Calculated properties

| crystal | symmetry | functional | result |
|---|---|---|---|
| PtV | P4/mmm | DFT-PBEsol | unit cell volume (2 atoms) 27.54 Å³ |
| CdRb<sub>2</sub>F<sub>2</sub>I<sub>2</sub> | I4/mmm | rev-vdW-DF2 | unit cell volume 405.4 Å³; number of formula units Z 2 |